Calculated properties

tetragonal Rb₃Ag₂F₆ [I4/mmm] by r²SCAN, with independent particles -> film's extinction coefficient k at 365 nm 0.02, film's refractive index n at 365 nm 1.47
monoclinic Zr₈C₄N₃ [C2/m] by r²SCAN, with independent particles -> film's extinction coefficient k at 365 nm 1.61, film's refractive index n at 365 nm 2.46